Q: What does r2SCAN give for rhombohedral GeNa2O6Te (R3, No. 146)?
A: The unit-cell volume (hexagonal axes) is 359.4 Å³ and the number of atoms in the cell is 30.

Q: What does r2SCAN give for trigonal F9NaPb2Rb3 (P-3m1, No. 164)?
A: The volume of the unit cell (15 atoms) is 287.2 Å³.

Task: estimate the rVV10 result for trigonal PtSeTe (P-3m1, No. 164).
Answer: unit cell volume 289.3 Å³, number of atoms in the cell 12 and volume per atom 24.11 Å³

Task: estimate the SevenNet-l3i5 (machine-learned potential) result for hexagonal BiCu (P6_3/mmc, No. 194).
Answer: unit-cell volume 87.38 Å³ and number of formula units Z 2

Task: estimate the r2SCAN result for tetragonal GeLaRhSi2 (I4mm, No. 107).
Answer: volume of the conventional unit cell (10 atoms) 186.4 Å³ and volume per atom 18.64 Å³

Task: estimate the r2SCAN result for Ru3Ga2B2 (Cmmm).
Answer: unit cell volume (Z = 2) 158.2 Å³

Task: estimate the PBE result for tetragonal BiO6Pb2Ta (P4/mmm, No. 123).
Answer: unit cell volume (10 atoms) 156.6 Å³ and volume per atom 15.66 Å³

Task: estimate the r2SCAN result for orthorhombic Fe5SiSn2 (Cmmm, No. 65) (remark: not the ground state; doubtful: it relaxed to a cell whose proportions differ from the given one's by over 8%).
Answer: unit cell volume (16 atoms) 226.8 Å³

Task: estimate the HSE06 result for CrP2O7 (P21).
Answer: volume of the conventional unit cell 247.8 Å³ and number of atoms in the cell 20

Q: What does r2SCAN+rVV10 give for monoclinic Br8CaNa2Np (P2/m, No. 10)?
A: The unit cell volume (12 atoms) is 385.1 Å³ and the volume per atom is 32.09 Å³.

Q: What does r2SCAN give for tetragonal Al4Ca (I4/mmm, No. 139)?
A: The cell volume V is 210.3 Å³, the number of atoms in the cell is 10 and the volume per atom is 21.03 Å³.

Task: estimate the PBEsol result for tetragonal As2Ga3P (I-4m2, No. 119).
Answer: cell volume V 261.3 Å³ and number of formula units Z 2

Task: estimate the BEEF-vdW result for SrBiAsO6 (P312).
Answer: unit cell volume (9 atoms) 134.7 Å³ and volume per atom 14.97 Å³

Q: What does rev-vdW-DF2 give for GeBi2S2Te2 (R3m)?
A: The cell volume (hexagonal axes, Z = 3) is 578.1 Å³.

Q: What does LDA give for trigonal Se2Si (P3_221, No. 154)?
A: The unit cell volume (9 atoms) is 214.5 Å³.

Task: estimate the r2SCAN+rVV10 result for Ag4ZrTe4 (P2/m).
Answer: cell volume V (9 atoms) 238.3 Å³